* Sc2Cd2C (R-3m): DFT (r2SCAN) unit cell volume (hexagonal axes, Z = 3) 284.8 Å³
* Ga8SnGeO16 (P-1): MACE-MPA-0+D3(BJ) (machine-learned potential) unit cell volume (26 atoms) 297.7 Å³
* BaSr (P3̄m1): PET-OMat-S (machine-learned potential) unit cell volume 236.3 Å³, number of formula units Z 2, volume per atom 59.07 Å³
* LiPbPuCl6 (P-31c): r2SCAN+U unit cell volume 503.8 Å³, number of atoms in the cell 18
* NiAgCu₂ (I4̄m2): DFT (LDA) unit cell volume 96.02 Å³, number of formula units Z 2
* trigonal K₃NaCr₂O₈: DFT (r2SCAN) unit cell volume 218.8 Å³, number of formula units Z 1
* ordered Ge₀.₅Sn₀.₅PbC (P3m1): PET-OMat-S (machine-learned potential) unit cell volume 133.1 Å³, number of atoms in the cell 6
* RhPSe (P2₁3): PET-OMAD-S (machine-learned potential) unit cell volume (Z = 4) 192.5 Å³
* Ta₄CuC (P3̄m1): DFT (r2SCAN) unit cell volume 92.34 Å³, number of formula units Z 1
* Ba2LaNi (P-3m1): DFT (r2SCAN) unit cell volume 346.6 Å³, number of atoms in the cell 8, volume per atom 43.32 Å³
* ZrTaCo₄ (F4̄3m): DFT (r2SCAN) unit cell volume 320.6 Å³, number of formula units Z 4
* Rb3VSeTe3 (R3m): DFT (r2SCAN) unit cell volume (hexagonal axes) 980.9 Å³, number of formula units Z 3
* Ag₂CrF₆ (P4₂/mnm): r2SCAN+U unit cell volume (18 atoms) 253.1 Å³
* Nb₄Cr (I4/m): DFT (r2SCAN) unit cell volume (10 atoms) 167.4 Å³, volume per atom 16.74 Å³
* CoBO₃ (R3̄c): r2SCAN+U unit cell volume (hexagonal axes, Z = 6) 235.2 Å³, volume per atom 7.840 Å³
* cubic double perovskite strontium chromium rhenium oxide: DFT (r2SCAN) (remark: doubtful) unit cell volume (40 atoms) 481.0 Å³